* Ag<sub>2</sub>NiPdO<sub>4</sub> (No. 10), at 300 kelvin: r²SCAN+U Λ<sub>median</sub> of heat-carrying phonons 50 nm, median velocity of the phonons responsible for heat conduction 3.1 km s⁻¹, median lifetime of heat-carrying phonons 15 ps
* Pr(SO4)Cl (P21/c), at 300 K: DFT-r2SCAN Λ<sub>median</sub> of heat-carrying phonons 5.6 nm, median velocity of the phonons responsible for heat conduction 2.2 km s⁻¹, median lifetime of heat-carrying phonons 2.4 ps